Calculated properties

Hf3Ti4Sn2 (space group C2/m); r²SCAN; volume scaling exponent of the magnetic moment: 3.73; B: 112 GPa
layered perovskite Na2Eu2Ti3O10; r²SCAN; volume scaling exponent of the magnetic moment: 0.18; B: 129 GPa
Tm (space group R-3m); r²SCAN (remark: 4f moments left out); volume scaling exponent of the magnetic moment: 0.49; B: 45.3 GPa; vs experiment: Tm (hcp, P63/mmc): bulk modulus = 44.5 GPa (300 K)
Y12Ni6Si (space group Im-3); r²SCAN; volume scaling exponent of the magnetic moment: 8.51; B: 60.5 GPa
TiMnGa4 (space group P4/mmm); r²SCAN; volume scaling exponent of the magnetic moment: 3.06; B: 88.7 GPa
NiPt3Ag2 (space group P-3m1); r²SCAN; volume scaling exponent of the magnetic moment: 0.55; B: 186 GPa
EuRh2As2 (space group I4/mmm); r²SCAN; volume scaling exponent of the magnetic moment: 0.01; B: 79.8 GPa
MnVTe4 (space group P2/m); r²SCAN+rVV10; volume scaling exponent of the magnetic moment: 0.47; B: 31.8 GPa
MoCrRh6 (space group P4/mmm); r²SCAN; volume scaling exponent of the magnetic moment: 1.59; B: 260 GPa
VSnSb (space group Fmmm); r²SCAN; volume scaling exponent of the magnetic moment: 2.25; B: 77.3 GPa
Ti2CoIr2CuAl2 (space group P-4m2); r²SCAN; volume scaling exponent of the magnetic moment: 1.13; B: 200 GPa
Pd7Au (space group Fm-3m); r²SCAN; volume scaling exponent of the magnetic moment: 1.59; B: 178 GPa
V3SnC (space group Cmcm); r²SCAN; volume scaling exponent of the magnetic moment: 6.00; B: 133 GPa
VW2Se4S2 (space group P3m1); r²SCAN+rVV10; volume scaling exponent of the magnetic moment: 0.37; B: 34.8 GPa
Sc5Ga2Ge (space group I4/mcm); r²SCAN; volume scaling exponent of the magnetic moment: 4.46; B: 77.6 GPa
Sc5Zn2Te (space group I4/mcm); r²SCAN; volume scaling exponent of the magnetic moment: 0.43; B: 71.5 GPa
Ho6Mn23 (space group Fm-3m); r²SCAN (remark: 4f moments left out); volume scaling exponent of the magnetic moment: 0.63; B: 69.0 GPa
Ti2AuSn (space group P4/mmm); r²SCAN; volume scaling exponent of the magnetic moment: 0.75; B: 128 GPa
VMnGaC (space group P-3m1); r²SCAN; volume scaling exponent of the magnetic moment: 0.73; B: 174 GPa
La8CN3 (space group C2/m); r²SCAN+rVV10; volume scaling exponent of the magnetic moment: 0.36; B: 43.1 GPa
ZrMnPt2 (space group I-4m2); r²SCAN; volume scaling exponent of the magnetic moment: 0.50; B: 181 GPa
Gd3Zn11 (space group Immm); r²SCAN; volume scaling exponent of the magnetic moment: 0.05; B: 81.6 GPa
Cr3GaC (space group Cmcm); r²SCAN; volume scaling exponent of the magnetic moment: 2.41; B: 117 GPa
Sr2CoRuSi2 (space group P-4m2); r²SCAN+rVV10; volume scaling exponent of the magnetic moment: -3.05; B: 26.2 GPa